Simulation summary

WC run on lithium palladium antimonide Li2PdSb (space group No. 216) finished: average DOS within approximately ±0.2 eV of the Fermi level = 0.311 states/eV per atom, average band velocity magnitude at EF = 8.083 10⁵ m/s